Simulation summary

Crystal  Symmetry  Theory  Result
K4Fe3GaO8  Cc  r2SCAN+U  unit-cell volume 970.9 Å³; number of formula units Z 4
CsRb2LiCl4  P4/mmm  r2SCAN+rVV10  volume of the unit cell 231.5 Å³; number of formula units Z 1
FrMnSb  P4/nmm  SOGGA  unit cell volume 194.4 Å³; number of atoms in the cell 6; volume per atom 32.41 Å³
CrNi5  P-62m  SevenNet-l3i5 (machine-learned potential)  unit-cell volume (Z = 1) 65.46 Å³; volume per atom 10.91 Å³
Ta6AlSi  Pm-3  r2SCAN  volume of the conventional unit cell (8 atoms) 135.8 Å³; volume per atom 16.97 Å³
InAl3P3Sb  R3m  HSE06  unit-cell volume (hexagonal axes) 571.4 Å³; number of formula units Z 3
SrMg30ZnO32  P4/mmm  r2SCAN  cell volume 613.8 Å³; number of formula units Z 1
TaV3CN  Cm  PBEsol  conventional cell volume 135.2 Å³; number of atoms in the cell 12; volume per atom 11.26 Å³
Ba5Ag  P4/mmm  r2SCAN+SOC  cell volume 327.8 Å³; number of atoms in the cell 6
Pr2Te4O11  C2/c  r2SCANh  volume of the unit cell 1064 Å³; number of atoms in the cell 68
TaCo2Ga  Fm-3m  HSE06  volume of the unit cell 209.0 Å³; number of formula units Z 4
Sr2Pt2Cd  Immm  PBEsol  unit cell volume 242.2 Å³; number of atoms in the cell 10
InGaPAs  R3m  LDA  cell volume (hexagonal axes, 24 atoms) 565.6 Å³
TaSi3C4  P3m1  PBE  volume of the conventional unit cell (Z = 1) 92.85 Å³; volume per atom 11.61 Å³
Ga3Ge2As3  I213  r2SCAN+rVV10  volume of the conventional unit cell (Z = 8) 1453 Å³
C2H7ClN4O4Te  P-1  rVV10  cell volume 438.3 Å³; number of atoms in the cell 38; volume per atom 11.53 Å³